Simulation summary

Calculations on intermetallic WRu7 (#187) (absolute temperature 300 K) with r²SCAN yield a cubic forces at classical thermal displacements percent of harmonic of 12, a four phonon percent of heat carrying phonons scattering of 11 and a tunnelling percent of conductivity of 1. Calculations on strontium zirconium tin oxide (Sr2ZrSnO6) (#14) (absolute temperature 600 K) with r²SCAN yield a cubic forces at classical thermal displacements percent of harmonic of 20, a four phonon percent of heat carrying phonons scattering of 15 and a tunnelling percent of conductivity of 28. With r²SCAN, we obtain for O3SiSn (#13) (absolute temperature 600 K) a cubic forces at classical thermal displacements percent of harmonic of 19, a four phonon percent of heat carrying phonons scattering of 33 and a tunnelling percent of conductivity of 71. With r2SCAN+rVV10, we obtain for zinc-blende manganese telluride (absolute temperature 300 K) a cubic forces at classical thermal displacements percent of harmonic of 25, a four phonon percent of heat carrying phonons scattering of 48 and a tunnelling percent of conductivity of 1. Calculations on Y2GeO5 (P21/c) (at 600 K) with r²SCAN yield a cubic forces at classical thermal displacements percent of harmonic of 21, a four phonon percent of heat carrying phonons scattering of 10 and a tunnelling percent of conductivity of 29. With r²SCAN, we obtain for BaBe2(BO3)2 (Fddd) (at 300 K) a cubic forces at classical thermal displacements percent of harmonic of 13, a four phonon percent of heat carrying phonons scattering of 15 and a tunnelling percent of conductivity of 13. Calculations on calcium magnesium phosphide (CaMg5P4) (#164) (absolute temperature 300 K) with r²SCAN yield a cubic forces at classical thermal displacements percent of harmonic of 19, a four phonon percent of heat carrying phonons scattering of 15 and a tunnelling percent of conductivity of 10. With r²SCAN, we obtain for L12 Rh3Ta (absolute temperature 300 K) a cubic forces at classical thermal displacements percent of harmonic of 13, a four phonon percent of heat carrying phonons scattering of 18 and a tunnelling percent of conductivity of 1. With r2SCAN+rVV10, we obtain for GeRb2Se4Zn (#121) (absolute temperature 300 K) a cubic forces at classical thermal displacements percent of harmonic of 21, a four phonon percent of heat carrying phonons scattering of 11 and a tunnelling percent of conductivity of 6. With r²SCAN, we obtain for zinc hydroxide (Zn(OH)2) (#19) (absolute temperature 300 K) a cubic forces at classical thermal displacements percent of harmonic of 23, a four phonon percent of heat carrying phonons scattering of 14 and a tunnelling percent of conductivity of 4. With r²SCAN, we obtain for AgKS2SeZr (#11) (absolute temperature 300 K) a cubic forces at classical thermal displacements percent of harmonic of 21, a four phonon percent of heat carrying phonons scattering of 12 and a tunnelling percent of conductivity of 15. Calculations on Ruddlesden–Popper Ba3O7Zr2 (absolute temperature 300 K) with r²SCAN yield a cubic forces at classical thermal displacements percent of harmonic of 14, a four phonon percent of heat carrying phonons scattering of 19 and a tunnelling percent of conductivity of 14. Calculations on magnesium indium gallium selenide (MgInGaSe4) (#82) (absolute temperature 300 K) with r2SCAN+rVV10 yield a cubic forces at classical thermal displacements percent of harmonic of 19, a four phonon percent of heat carrying phonons scattering of 8 and a tunnelling percent of conductivity of 1. Calculations on L12 Fe3Ge (absolute temperature 600 K) with r²SCAN yield a cubic forces at classical thermal displacements percent of harmonic of 20, a four phonon percent of heat carrying phonons scattering of 17 and a tunnelling percent of conductivity of 5. Calculations on yttrium hafnium fluoride (YHf2F11) (#72) (absolute temperature 300 K) with r²SCAN yield a cubic forces at classical thermal displacements percent of harmonic of 16, a four phonon percent of heat carrying phonons scattering of 21 and a tunnelling percent of conductivity of 44. Calculations on IO6PbRb (#182) (absolute temperature 300 K) with r²SCAN yield a cubic forces at classical thermal displacements percent of harmonic of 14, a four phonon percent of heat carrying phonons scattering of 11 and a tunnelling percent of conductivity of 4.